[HSE] Cu4IrTi [F-43m, cubic]: volume of the conventional unit cell (24 atoms) = 302.5 Å³
[PET-OMat-S (machine-learned potential)] CuLi7 [Pmmm, orthorhombic] (remark: doubtful: it relaxed to a cell whose proportions differ from the given one's by over 8%): cell volume V (8 atoms) = 140.3 Å³